LiSrP [P-6m2, no. 187]
functional: CHGNet 0.3.0 (machine-learned potential)
unit cell volume (Z = 1): 68.69 Å³
volume per atom: 22.89 Å³

Mg2CdO3 [C2/c, no. 15]
functional: MACE-MPA-0 (machine-learned potential)
cell volume: 265.4 Å³
number of atoms in the cell: 24

Sc4RuBr6 [Pbam]
functional: r2SCAN+rVV10
unit cell volume (22 atoms): 621.3 Å³

Li5Mn2CoP2H4 [Fmmm, no. 69]
functional: r²SCAN
cell volume: 663.6 Å³
number of formula units Z: 4

YZnGa [P6_3/mmc, no. 194]
functional: r²SCAN
volume of the unit cell: 120.5 Å³
number of formula units Z: 2
volume per atom: 20.09 Å³

Sn7Ge4Pb [P3m1]
functional: r²SCAN
volume of the conventional unit cell (12 atoms): 378.0 Å³

Y2In4O9 [Cm, no. 8]
functional: SevenNet-l3i5 (machine-learned potential)
unit cell volume: 398.2 Å³
number of atoms in the cell: 30

Y2RhPd [I4/mmm, no. 139]
functional: PET-MAD-S 1.6 (machine-learned potential)
unit-cell volume (Z = 2): 165.5 Å³

Na2SrGeSb2(PO4)6 [C2/c, no. 15]
functional: PBEsol
unit cell volume (Z = 4): 1852 Å³

NaGaO2 [Pna21]
functional: HSE06
unit cell volume: 211.7 Å³
number of atoms in the cell: 16

Zr5Si2Sb2 [Cmce, no. 64]
functional: r²SCAN
conventional cell volume: 753.1 Å³
number of atoms in the cell: 36
volume per atom: 20.92 Å³

NH4VHCl2 [P2_1/m, no. 11]
functional: r2SCAN+rVV10
cell volume: 212.6 Å³
number of atoms in the cell: 18

K2AuI [Fm-3m]
functional: r²SCAN
unit cell volume: 562.8 Å³
number of atoms in the cell: 16

La2NiO4 [P42/ncm]
functional: HSE06
unit-cell volume (28 atoms): 380.5 Å³

Sn2GeSi3N8 [Pm]
functional: PBEsol
conventional cell volume (14 atoms): 180.1 Å³

CdGaSbSe [R3m]
functional: vdW-DF2
conventional cell volume (hexagonal axes): 392.1 Å³
number of formula units Z: 3
volume per atom: 32.68 Å³

MgZn2S2Se [I-4m2, no. 119]
functional: LDA
volume of the conventional unit cell: 249.6 Å³
number of atoms in the cell: 12

Eu3Mg5Si5 [Pnma, no. 62]
functional: r²SCAN
conventional cell volume: 1147 Å³
number of formula units Z: 4

Si7C [Cm]
functional: vdW-DF3-opt2
volume of the conventional unit cell: 279.9 Å³
number of atoms in the cell: 16

Al2ZrTe4Cl2 [P-3m1]
functional: r2SCAN+D4
unit-cell volume: 290.1 Å³
number of formula units Z: 1

GaSb
functional: LDA
unit cell volume (Z = 4): 220.9 Å³

YIn2Al [P4/mmm, no. 123]
functional: vdW-DF2
cell volume (4 atoms): 101.9 Å³

NiRuPt14 [Amm2, no. 38]
functional: r²SCAN
conventional cell volume (Z = 2): 482.2 Å³
volume per atom: 15.07 Å³

Fe3Ni4Pt [Pmma, no. 51]
functional: r²SCAN
conventional cell volume: 187.4 Å³
number of formula units Z: 2